Calculated properties

crystal	space group	functional	result
orthorhombic NdRu2B2	No. 70	r2SCAN	cell volume V 592.0 Å³; number of atoms in the cell 40
rhombohedral BiCrO3	No. 161	r²SCAN+U	volume of the conventional unit cell (hexagonal axes) 358.8 Å³; number of formula units Z 6
tetragonal MoAs	No. 109	r2SCAN	unit cell volume 129.5 Å³; number of formula units Z 4
tetragonal Hf3Ru2Cu	No. 123	PBEsol	unit cell volume (6 atoms) 99.00 Å³